At the PET-MAD-S 1.6+D3(BJ) (machine-learned potential) level, a 2D sheet of HfSnSe₄ (space group C2/m) (1L) shows a cleavage energy Ecl of 0.3 J m-2.